{"compound": "tetragonal Au₃RhTa₄", "space_group": "No. 139", "method": "PBEsol+DMFT", "electronic specific heat coefficient [mJ/(mol K²)]": 10.424}